{"compound": "monoclinic W2YbLiO8", "space_group": "P2/c", "method": "r²SCAN shifted to the HSE06 gap", "index of refraction at 3° to the b-axis for a wavelength of 589 nm": 1.92, "refractive index at 589 nm nearly normal to the bc plane": 1.95, "refractive index at 589 nm at 4° to the c axis": 2.01}
{"compound": "stannite-type copper iron tin selenide", "method": "r²SCAN shifted to the HSE06 gap", "ordinary refractive index at 589 nm": 3.00, "refractive index nc at 589 nm": 3.78}
{"compound": "rhombohedral Sn2K2O3", "method": "r²SCAN shifted to the HSE06 gap", "ordinary refractive index at 589 nm": 2.47, "refractive index nc at 589 nm": 2.14}
{"compound": "rhombohedral UIn2NaBr6", "space_group": "R3", "method": "r²SCAN+U shifted to the HSE06 gap", "ordinary refractive index at 589 nm": 2.04, "refractive index nc at 589 nm": 2.02}
{"compound": "monoclinic Ca4GeN4", "space_group": "P2_1/c", "method": "r²SCAN shifted to the HSE06 gap", "refractive index at 589 nm nearly normal to the bc plane": 2.38, "RI at 589 nm (along b)": 2.44, "refractive index at 589 nm at 4° to the c axis": 2.49}
{"compound": "orthorhombic In5Ba2As5", "space_group": "Pnma", "method": "r²SCAN+rVV10 shifted to the HSE06 gap", "refractive index along the a axis at 589 nm": 4.34, "RI at 589 nm (along b)": 4.13, "refractive index nc at 589 nm": 4.41}
{"compound": "monoclinic V4Al2O9", "space_group": "C2/c", "method": "r²SCAN+U shifted to the HSE06 gap", "refractive index at 589 nm in a direction 5° from the a axis": 2.22, "principal refractive index at 589 nm (axis nearly normal to the ab plane)": 2.37, "RI at 589 nm (along b)": 2.57}
{"compound": "rhombohedral GaBiO3", "space_group": "R3c", "method": "r²SCAN shifted to the HSE06 gap with spin–orbit coupling", "ordinary refractive index at 589 nm": 2.47, "refractive index nc at 589 nm": 2.39}
{"compound": "triclinic In4Cu3AgTe8", "space_group": "P1", "method": "r²SCAN+rVV10 shifted to the HSE06 gap", "index of refraction at 25° to the b-axis for a wavelength of 589 nm": 3.92, "refractive index at 589 nm at 26° to the c axis": 3.97, "refractive index at 589 nm in a direction 7° from the a axis": 3.98}
{"compound": "C14H22N8O12", "space_group": "P-1", "method": "r²SCAN+rVV10 shifted to the HSE06 gap", "refractive index at 589 nm in a direction 23° from the a axis": 1.52, "refractive index at 589 nm at 34° to the c axis": 1.77, "index of refraction at 46° to the b-axis for a wavelength of 589 nm": 1.80}
{"compound": "monoclinic ErCrO5H", "space_group": "P2_1/c", "method": "r²SCAN shifted to the HSE06 gap", "refractive index at 589 nm in a direction 6° from the a axis": 2.17, "RI at 589 nm (along b)": 2.19, "principal refractive index at 589 nm (axis nearly normal to the ab plane)": 2.21}
{"compound": "monoclinic CaCsPS4", "space_group": "P2_1/m", "method": "r²SCAN+rVV10 shifted to the HSE06 gap", "refractive index at 589 nm at 44° to the c axis": 2.10, "RI at 589 nm (along b)": 2.12, "refractive index at 589 nm in a direction 25° from the a axis": 2.15}
{"compound": "Sr3SbP", "space_group": "P21/c", "method": "r²SCAN+rVV10 shifted to the HSE06 gap", "RI at 589 nm (along b)": 3.69, "refractive index at 589 nm at 24° to the c axis": 3.76, "refractive index at 589 nm in a direction 15° from the a axis": 4.12}
{"compound": "monoclinic PuNa2S3", "space_group": "C2/m", "method": "r²SCAN shifted to the HSE06 gap", "principal refractive index at 589 nm (axis nearly normal to the ab plane)": 2.43, "RI at 589 nm (along b)": 2.86, "refractive index at 589 nm in a direction 8° from the a axis": 3.31}
{"compound": "Nd2Cu(SO4)2(TeO3)2", "space_group": "P-1", "method": "r²SCAN shifted to the HSE06 gap", "refractive index at 589 nm at 35° to the c axis": 1.73, "index of refraction at 59° to the b-axis for a wavelength of 589 nm": 1.80, "refractive index at 589 nm in a direction 14° from the a axis": 1.82}
{"compound": "monoclinic Pu2BiNa3S6", "space_group": "C2/m", "method": "r²SCAN shifted to the HSE06 gap", "refractive index at 589 nm normal to the ab plane": 2.22, "index of refraction at 29° to the b-axis for a wavelength of 589 nm": 2.44, "refractive index at 589 nm in a direction 29° from the a axis": 2.46}
{"compound": "monoclinic In4Br7", "space_group": "C2/c", "method": "r²SCAN+rVV10 shifted to the HSE06 gap", "refractive index at 589 nm in a direction 4° from the a axis": 2.18, "RI at 589 nm (along b)": 2.21, "principal refractive index at 589 nm (axis nearly normal to the ab plane)": 2.28}
{"compound": "orthorhombic C4H5N3", "space_group": "Cmc2_1", "method": "r²SCAN+rVV10 shifted to the HSE06 gap", "refractive index along the a axis at 589 nm": 1.59, "RI at 589 nm (along b)": 1.74, "refractive index nc at 589 nm": 1.70}
{"compound": "triclinic C15H15FN2O3", "space_group": "P-1", "method": "r²SCAN+rVV10 shifted to the HSE06 gap", "index of refraction at 21° to the b-axis for a wavelength of 589 nm": 1.63, "refractive index at 589 nm at 36° to the c axis": 1.74, "refractive index at 589 nm in a direction 49° from the a axis": 1.85}
{"compound": "triclinic VTlI4", "space_group": "P-1", "method": "r²SCAN+U+rVV10 shifted to the HSE06 gap", "refractive index at 589 nm at 30° to the c axis": 1.78, "refractive index at 589 nm in a direction 37° from the a axis": 2.27, "index of refraction at 37° to the b-axis for a wavelength of 589 nm": 2.37}
{"compound": "Ba5Ru2O9Br2", "space_group": "P63/mmc", "method": "r²SCAN shifted to the HSE06 gap", "ordinary refractive index at 589 nm": 2.07, "refractive index nc at 589 nm": 2.08}
{"compound": "tetragonal WCu2Te4", "space_group": "I-42m", "method": "r²SCAN+rVV10 shifted to the HSE06 gap", "ordinary refractive index at 589 nm": 4.90, "refractive index nc at 589 nm": 5.15}
{"compound": "orthorhombic NaB13C2", "space_group": "Imma", "method": "r²SCAN shifted to the HSE06 gap", "refractive index along the a axis at 589 nm": 2.59, "RI at 589 nm (along b)": 2.77, "refractive index nc at 589 nm": 2.62}
{"compound": "trigonal MnMg5Sb4", "space_group": "P3m1", "method": "r²SCAN+rVV10 shifted to the HSE06 gap", "ordinary refractive index at 589 nm": 4.28, "refractive index nc at 589 nm": 5.10}